First-principles data

r²SCAN run on La2Mg4RhCu in Amm2 finished: spectral extent of optical hyperbolicity = 0.00 eV, interband ε2 averaged over 800–2500 nm = 37
r2SCAN+rVV10 run on CuIBr3 in P-1 finished: size of the spin moment per copper atom with spin-orbit interaction included = 0.46 μ_B
r2SCAN+rVV10 shifted to the HSE06 gap run on Cs3KNa2Bi2 in P3m1 finished: computed absorption onset energy minus bandgap = 0.28 eV, optical absorption edge at 10 μm⁻¹ (direct transitions only) = 1.69 eV, direct absorption coefficient at 589 nm = 33 per μm, ideal solar cell efficiency for a 0.5 μm thick absorber with direct absorption only = 13.6 %
r²SCAN run on SmCo12B6 in R-3m finished: M_tot (excl. 4f) = 9.58 μB per formula unit, non-4f contribution to the magnetisation = 0.60 T, percentage spin polarisation at EF without 4f moments = -28